Calculated properties

compound & symmetry & case & functional & remark & result \\
\hline
YRu2Cd3 & P6/mmm & at 15 GPa & HSE06 hybrid DFT & - & cell volume per atom 17.9 Å³ per atom \\
Ag3ZrF7 & Cm & electrons & r2SCAN+SOC & - & max. power factor/τ (T = 300 K) 3.5 ×10¹⁰ W/(m K² s); max. power factor/τ (T = 600 K) 9.6 ×10¹⁰ W/(m K² s); max. power factor/τ (T = 900 K) 17 ×10¹⁰ W/(m K² s) \\
Al5 Au3 Ga1 La3 & #8 & - & PET-OMat-S (machine-learned potential) & - & formation energy from the elements -0.63 eV per atom \\
Hf2 N4 Sr1 Zn1 & #63 & - & HSE06+SOC & - & n_i at 900 K 5e+15 cm^-3 \\
Mg5Rh4Zn & P4/mmm & - & r2SCAN meta-GGA & - & maximum ρλ over the transport axes 14.9 ×10⁻¹⁶ Ω m² \\
Au1 Cu2 Ni1 Sn2 & #12 & (100)-oriented surface, 13.0 Å thin film & r2SCAN meta-GGA & - & nearest-neighbor distance averaged over all atoms 2.565 Å; slab thickness between the outermost nuclei 10.84 Å; shortest interatomic distance d_min 2.456 Å \\
C₈H₁₀O₈ & #14 & - & r2SCAN+rVV10 & - & effective electron mass at 7° to the a direction 1.6 m0; electron effective mass at 7° from the normal to the ab plane 19 m0; conduction-band effective mass along b 44 m0 \\
Al3 Pt2 Sr2 & #12 & - & r2SCAN meta-GGA & - & shear modulus of elasticity 40.8 GPa; modulus of elasticity 104 GPa; Poisson's ratio ν 0.27; D_calc 6.90 g/cm^3; modulus of hydrostatic compression 72.8 GPa; universal anisotropy index (5G_V/G_R + K_V/K_R − 6) 1.3 \\
Br1 Cl2 Cr1 K1 & #123 & - & r2SCAN+U+rVV10 & - & m(Cr) 3.54 μB \\
Fe1 Pt1 V2 & #123 & - & r2SCAN meta-GGA & - & principal EFG component V_zz at the V site -1.14 ×10²¹ V/m²; η of the EFG at V 0.09; magnitude of the V quadrupole coupling constant 1.43 MHz; highest-frequency V NQR line 0.306 MHz; principal EFG component V_zz at the Fe site -4.18 ×10²¹ V/m²; η of the EFG at Fe 0.00 \\
Hf1 O5 Y2 & #63 & temp. 600 K & r2SCAN meta-GGA & - & lattice thermal conductivity 4.9 W/mK; phonon thermal conductivity of the isotopically pure crystal 4.9 W/mK; phonon thermal conductivity κ_ph in grains of size 100 nm 3.6 W/mK; lattice thermal diffusivity (D_lat) 2.0 mm²/s; volumetric specific heat at constant volume 2.50 MJ/(m³ K); heat-capacity-weighted mean anharmonic linewidth relative to frequency (%) 3.9 \\
Ce1 Eu2 O6 Ta1 & #14 & - & r2SCAN+U & - & fully spin-polarised energy range at the top of the valence band 3.83 eV; onset of opposite-spin states above the bottom of the conduction band 0.01 eV \\
Bi3 Pt4 Sb1 Sc4 & #215 & - & DFT (PBEsol) & - & VRH shear modulus G 49.51 GPa; Hill Young's modulus E_H 129.8 GPa; highest zone-center phonon frequency of the computed cell 238.0 cm^-1; ΔE_mix vs. F-43m ScPtSb and F-43m ScPtBi 1.102 meV atom⁻¹; Hill-averaged Poisson ratio 0.310; longitudinal sound velocity v_l (polycrystalline) 4.092 km s⁻¹ \\
Fe1 Se4 V2 & #8 & - & r2SCAN meta-GGA & - & phonon contribution to the Helmholtz free energy (T = 50 K) 31 meV atom⁻¹; phonon contribution to the Helmholtz free energy (T = 100 K) 27 meV atom⁻¹; phonon contribution to the Helmholtz free energy (T = 200 K) 9 meV atom⁻¹; phonon contribution to the Helmholtz free energy (T = 298 K) -20 meV atom⁻¹; phonon contribution to the Helmholtz free energy (T = 600 K) -153 meV atom⁻¹; phonon contribution to the Helmholtz free energy (T = 1000 K) -388 meV atom⁻¹ \\
In3 Sr4 Zn1 & #123 & - & r2SCAN meta-GGA & - & absorption cross section per unit volume of a small sphere in water from 400 to 700 nm 31 μm²/μm³; absorption cross section per unit volume of a small sphere in water from 700 to 1350 nm 6.9 μm²/μm³ \\
Ag2 As1 S4 Tl1 & #23 & - & r2SCAN meta-GGA & - & principal EFG component V_zz at the Tl site 0.49 ×10²¹ V/m²; η of the EFG at Tl 0.57; principal EFG component V_zz at the Ag site -12.6 ×10²¹ V/m²; η of the EFG at Ag 0.41; principal EFG component V_zz at the As site -0.81 ×10²¹ V/m²; η of the EFG at As 0.24 \\
BaPtCu & P-6m2 & - & r2SCAN meta-GGA & - & absorption cross section per unit volume of a small sphere in water from 400 to 700 nm 14 μm²/μm³; absorption cross section per unit volume of a small sphere in water from 700 to 1350 nm 7.1 μm²/μm³ \\
anduoite (ruthenium diarsenide) & - & temp. 300 K & r2SCAN meta-GGA & - & upper cut-off frequency enclosing 50% of the integrated spectral thermal conductivity κ(ω) 117 cm^-1; upper cut-off frequency enclosing 90% of the integrated spectral thermal conductivity κ(ω) 210 cm^-1 \\
Co1 F6 Mg2 & #146 & - & r2SCAN+U & without LO-TO splitting & top zone-centre optical mode 510 cm^-1 \\
Al2 Ge1 Pd8 & #71 & - & r2SCAN meta-GGA & - & ε″ (interband, 0.5 eV) 67; ε″ (interband, 0.75 eV) 51; ε″ (interband, 1 eV) 40; ε″ (interband, 1.25 eV) 33; ε″ (interband, 1.5 eV) 25; ε″ (interband, 2 eV) 19 \\
Au2 O10 Se3 & #36 & Au vacancy (V(Au)), equilibrated with the crystal's decomposition phases & r2SCAN+rVV10 with HSE06 band edges & - & defect formation energy ΔH_D,q (q = +1, E_F = E_V) 1.83 eV; defect formation energy ΔH_D,q (q = -1, E_F = E_V) 5.63 eV \\
Ag1 P2 Pd1 Sr2 & #187 & - & DFT (PBEsol) & without LO-TO splitting & top zone-centre optical mode 298 cm^-1 \\
Ag1 Ga1 Mg1 Se3 & #8 & - & HSE06 hybrid DFT & - & theoretical energy band gap 1.28 eV \\
Al1 Au5 Mn1 & #123 & - & r2SCAN meta-GGA & - & cell volume per atom 17.7 Å³ per atom \\
ordered Zr₀.₅Ti₁.₅Fe & #123 & - & r2SCAN meta-GGA & - & principal EFG component V_zz at the Zr site -3.40 ×10²¹ V/m²; η of the EFG at Zr 0.00; magnitude of the Zr quadrupole coupling constant 14.4 MHz; highest-frequency Zr NQR line 4.33 MHz; principal EFG component V_zz at the Fe site -0.04 ×10²¹ V/m² \\
Lu15 O24 Y1 & #5 & - & r2SCAN meta-GGA & - & mean net atomic charge of Lu from Bader analysis 2.18 e; mean net atomic charge of Y from Bader analysis 2.20 e; mean net atomic charge of O from Bader analysis -1.46 e \\
Sb1 Sc3 Te3 & #214 & temp. 300 K & r2SCAN+rVV10 & - & upper cut-off frequency enclosing 50% of the integrated spectral thermal conductivity κ(ω) 33 cm^-1; upper cut-off frequency enclosing 90% of the integrated spectral thermal conductivity κ(ω) 118 cm^-1 \\
amorphous Hf75Si25 oxynitride with 50% N & - & - & r2SCAN+rVV10 & a learned potential made the glass; this method failed its lab check; its conductivities tend to be low & Allen–Feldman κ at 600 K 0.869 W/mK \\
O4 Sn1 Ti1 & #65 & spin-restricted & r2SCAN+U+rVV10 & - & cell volume per atom 11.2 Å³ per atom \\
Ba1 Cl6 Co2 & #15 & - & r2SCAN+U+rVV10 & - & principal EFG component V_zz at the Ba site -7.55 ×10²¹ V/m²; η of the EFG at Ba 0.73; magnitude of the Ba quadrupole coupling constant 43.1 MHz; highest-frequency Ba NQR line 23.4 MHz; principal EFG component V_zz at the Co site 4.09 ×10²¹ V/m²; η of the EFG at Co 0.41 \\
Al5 Fe3 O12 & #12 & - & r2SCAN+U & - & formation energy from the elements -2.70 eV per atom \\
B1 Gd3 O3 S3 & #2 & - & r2SCAN meta-GGA & - & energy above the ground-state hull 0.0 meV atom⁻¹; cohesive energy of the solid 6.40 eV per atom; D_calc 6.14 g/cm^3 \\